DFT results

Ga3NPSb (P3m1, trigonal) by PET-OMat-S (machine-learned potential) -> frequency of the lowest Γ-point optical mode (negative values denote imaginary frequencies) 52.74 cm-1